tetragonal intermetallic LiNi4Cu7(001) surface [P4mm, #99], slab: large by r2SCAN meta-GGA => adsorption energy of OOH by r2SCAN 2.18 eV